Simulation summary

At the r2SCAN with HSE06 band edges level, the Na_i defect in alpha-Si3N4 (P31c) (under the most favorable growth conditions for the defect) (remark: further charges may be stable) shows a midgap formation energy of 0.27 eV.

At the r2SCAN+rVV10 level, AlBSF4 (P-1) shows a net magnetic moment μ of 0.0 Bohr magnetons per atom.

At the DFT-r2SCAN level, CuAgGa (C2/m) (remark: metallic, and in good metals electrons carry most of the heat) shows a Pugh ratio (K/G) of 3.42, a longitudinal elastic wave velocity (vl) of 4.09 km/s, a transverse sound velocity of 1.88 km/s, a Debye velocity of 2.12 km/s, a Debye temp. of 255 K and a κL,min of 0.72 W/m-K.

At the r2SCAN+U level, BaVO3 (Pm-3m) shows a wavelength of the dip in R(λ) of 390 nm and a reflectivity at the dip of 13 %.